According to r2SCAN, amorphous Ge14P9Te50S27 (remark: a learned potential made the glass) has a static k value of 17.744.
At the r2SCAN level, Rh2ZnSn2 [No. 127] shows a volume per atom of 17.4 Å3/atom.
At the r2SCAN with HSE06 band edges level, H_i in Sc2(CN2)3 [No. 167] (in the growth that favours it most) shows a midgap formation energy of 1.20 eV.
At the r2SCAN level, CoSi2(001)/Si0.5Ge0.5(001) interface with Pd substituted for Co (0.81×10¹⁴ per cm²) (remark: the contact is strongly strained; an idealized interface; this method failed its lab check) shows an interfacial segregation energy relative to bulk CoSi2 of 0.25 eV.
At the PBEsol level, Mg6S3OSe2 [P1] shows an average electronic part of the relative permittivity of 4.501 and a zero-frequency electronic refractive index (directional average) of 2.122.
At the r2SCAN level, Na2ZnSe2 [No. 72] shows an E_above_hull of 6 meV/atom, an atomization energy per atom of 2.85 eV/atom and a theoretical density of 3.79 g/cm^3.
According to r2SCAN+SOC, MnPt9Au2 [No. 123] (+1.5% biaxial strain in the (100) plane, other dimensions held) has a computed electronic band gap of 0.00 eV.
At the r2SCAN level, LiCaAl3N4 [No. 88] shows a Ca NQCC (absolute value) of 3.61 MHz and a highest nuclear quadrupole resonance frequency of calcium of 0.762 MHz.
According to HSE06, C10H8AgClN2 [No. 15] has a computed band gap of the monolayer of 2.35 eV.
According to HSE06, P-4m2 CdZnTe2(100) [zincblende (110)] on I-42d AgAlTe2(110), fit 4 (remark: this method missed its lab check) has a valence band offset ΔE_v (positive if lower in the substrate) of 0.08 eV and a conduction band offset ΔE_c (positive if lower in the substrate) of -0.35 eV.
According to r2SCAN with HSE06 band edges, Al_Ge in Ba2GeO4 [No. 14] (remark: further charges may be stable) has a zero-phonon line energy E_ZPL for capture of an electron by the defect with charge 0 of 4.43 eV, a Franck–Condon shift for electron capture at charge 0 of 1.05 eV, a ⟨ħω⟩ (e⁻ capture, initial q = 0) of 46 meV, a lower bound on the Huang–Rhys factor S for electron capture in charge state 0 of 22.8, a classical energy barrier to non-radiative electron capture by the defect in charge state 0 of 2.72 eV and a free-to-bound emission peak (radiative electron capture, initial q = 0) of 3.38 eV.
At the r2SCAN+rVV10 level, P-62m Pd2Si(0001) on P63mc GaN(0001)A (remark: this method failed a lab check: work of separation) shows a W_sep of 3.20 J/m2.